Computed values

r2SCAN+rVV10 run on SSe₅Sn₄ (C2/m, no. 12) finished: elastic constant (C46) = -5.5 GPa
r2SCAN+rVV10 shifted to the HSE06 gap run on Ca(N2H4)2(BH4)2 (C2/m) finished: refractive index at 589 nm (at 31° from c) = 1.61, refractive index at 589 nm (along b) = 1.62, refractive index at 589 nm (at 11° from a) = 1.66